DFT results

Q: What does PET-MAD-S 1.6+D3(BJ) (machine-learned potential) give for RuO4 (space group C2/c)?
A: The unit cell volume (20 atoms) is 303.4 Å³.

Q: What does DFT (r2SCAN) give for monoclinic GaCuLaSrO$_5$ (space group Cc)?
A: The unit cell volume (Z = 4) is 489.6 Å³ and the volume per atom is 13.60 Å³.